Simulation summary

## orthorhombic NbW$_{2}$Mo$_{3}$ in Cmmm, No. 65
r²SCAN results
ΔE$_{hull}$: 23 meV per atom
atomisation energy per atom: 6.60 eV atom⁻¹
D(E$_{F}$): 0.43 per eV per atom
bare Sommerfeld coefficient: 6.12 mJ/(mol K²)
ρ: 12.9 g/cm³
formation energy per atom including spin-orbit coupling: -0.044 eV atom⁻¹

## tetragonal Mg$_{14}$AgSn in P4/mmm, No. 123
r²SCAN results
ΔE$_{hull}$: 52 meV per atom
atomisation energy per atom: 1.91 eV atom⁻¹
D(E$_{F}$): 0.39 per eV per atom
bare Sommerfeld coefficient: 14.6 mJ/(mol K²)
ρ: 2.68 g/cm³
formation energy per atom including spin-orbit coupling: -0.031 eV atom⁻¹